Simulation summary

With DFT (r2SCAN), we obtain for Ti₄NbNi₅Sn₅ in R3m an ε″ (interband, 3 eV) of 16 and an ε″ (interband, 5 eV) of 8.5.
Calculations on Ta₂Nb₈Rh in C2/m with DFT (r2SCAN) yield an ε″ (interband, 0.5 eV) of 138, an ε″ (interband, 0.75 eV) of 69, an ε″ (interband, 1 eV) of 54, an ε″ (interband, 1.25 eV) of 41, an ε″ (interband, 1.5 eV) of 35 and an ε″ (interband, 2 eV) of 23.
Calculations on Ca₃Au₈Sb in R3m with DFT (r2SCAN) yield an ε″ (interband, 3 eV) of 9.7 and an ε″ (interband, 5 eV) of 5.5.
Calculations on Mo₂Rh₂Pt₅ in C2/m with DFT (r2SCAN) yield an ε″ (interband, 3 eV) of 23 and an ε″ (interband, 5 eV) of 6.5.
Calculations on Ni₃Pt in P6₃/mmc with DFT (r2SCAN) yield an ε″ (interband, 0.5 eV) of 90, an ε″ (interband, 0.75 eV) of 50, an ε″ (interband, 1 eV) of 38, an ε″ (interband, 1.25 eV) of 41, an ε″ (interband, 1.5 eV) of 37 and an ε″ (interband, 2 eV) of 20.
Calculations on Mn2Au5 in C2/m with DFT (r2SCAN) yield an ε″ (interband, 0.5 eV) of 38, an ε″ (interband, 0.75 eV) of 39, an ε″ (interband, 1 eV) of 52, an ε″ (interband, 1.25 eV) of 44, an ε″ (interband, 1.5 eV) of 31 and an ε″ (interband, 2 eV) of 22.
Calculations on Hf₆AuSn₂ in P6̄2m with DFT (r2SCAN) yield an ε″ (interband, 3 eV) of 12 and an ε″ (interband, 5 eV) of 9.3.
Calculations on LaNi₂GaAs in P4/nmm with DFT (r2SCAN) yield an ε″ (interband, 0.5 eV) of 75, an ε″ (interband, 0.75 eV) of 36, an ε″ (interband, 1 eV) of 22, an ε″ (interband, 1.25 eV) of 15, an ε″ (interband, 1.5 eV) of 14 and an ε″ (interband, 2 eV) of 12.
With DFT (r2SCAN), we obtain for V₂Mo₂C₃ in C2/m an ε″ (interband, 3 eV) of 18 and an ε″ (interband, 5 eV) of 12.
With DFT (r2SCAN), we obtain for La₂RhPtP₂ in P6̄m2 an ε″ (interband, 3 eV) of 12 and an ε″ (interband, 5 eV) of 7.9.
With DFT (r2SCAN), we obtain for Y₄AgAl₃ in P4/mmm an ε″ (interband, 0.5 eV) of 32, an ε″ (interband, 0.75 eV) of 25, an ε″ (interband, 1 eV) of 30, an ε″ (interband, 1.25 eV) of 27, an ε″ (interband, 1.5 eV) of 29 and an ε″ (interband, 2 eV) of 27.
Calculations on Ru2Rh9Pt in P4/mmm with DFT (r2SCAN) yield an ε″ (interband, 0.5 eV) of 270, an ε″ (interband, 0.75 eV) of 115, an ε″ (interband, 1 eV) of 74, an ε″ (interband, 1.25 eV) of 60, an ε″ (interband, 1.5 eV) of 50 and an ε″ (interband, 2 eV) of 34.
Calculations on Ti4TaNi5Sn5 in R3m with DFT (r2SCAN) yield an ε″ (interband, 3 eV) of 17 and an ε″ (interband, 5 eV) of 9.3.
With DFT (r2SCAN), we obtain for Ni₂Cu₃Al₃ in P6̄2m an ε″ (interband, 0.5 eV) of 32, an ε″ (interband, 0.75 eV) of 20, an ε″ (interband, 1 eV) of 25, an ε″ (interband, 1.25 eV) of 21, an ε″ (interband, 1.5 eV) of 26 and an ε″ (interband, 2 eV) of 22.
Calculations on niggliite (PtSn) with DFT (r2SCAN) yield an ε″ (interband, 3 eV) of 9.2 and an ε″ (interband, 5 eV) of 9.1.
Calculations on CaAu in Pnma with DFT (r2SCAN) yield an ε″ (interband, 0.5 eV) of 47, an ε″ (interband, 0.75 eV) of 41, an ε″ (interband, 1 eV) of 39, an ε″ (interband, 1.25 eV) of 26, an ε″ (interband, 1.5 eV) of 16 and an ε″ (interband, 2 eV) of 5.9.
Calculations on Mg₂NiAl₃ in P6₃/mmc with DFT (r2SCAN) yield an ε″ (interband, 0.5 eV) of 52, an ε″ (interband, 0.75 eV) of 44, an ε″ (interband, 1 eV) of 56, an ε″ (interband, 1.25 eV) of 43, an ε″ (interband, 1.5 eV) of 35 and an ε″ (interband, 2 eV) of 32.
With DFT (r2SCAN), we obtain for MgZrSn in P4/nmm an ε″ (interband, 3 eV) of 12 and an ε″ (interband, 5 eV) of 11.
With DFT (r2SCAN), we obtain for Sc₆Ge₂AsSe₃ in C2/m an ε″ (interband, 3 eV) of 10 and an ε″ (interband, 5 eV) of 8.4.
With r²SCAN+rVV10, we obtain for Sr2Al2Br in R-3m an ε″ (interband, 3 eV) of 9.3 and an ε″ (interband, 5 eV) of 3.6.
Calculations on TiF in R3̄m with r²SCAN+U+rVV10 yield an ε″ (interband, 3 eV) of 11 and an ε″ (interband, 5 eV) of 4.3.
Calculations on ErPdSn in P6̄2m with DFT (r2SCAN) yield an ε″ (interband, 3 eV) of 16 and an ε″ (interband, 5 eV) of 7.1.
Calculations on Pd₄Pt in I4/m with DFT (r2SCAN) yield an ε″ (interband, 3 eV) of 9.8 and an ε″ (interband, 5 eV) of 4.5.
With DFT (r2SCAN), we obtain for RhSb in P63/mmc an ε″ (interband, 3 eV) of 7.8 and an ε″ (interband, 5 eV) of 11.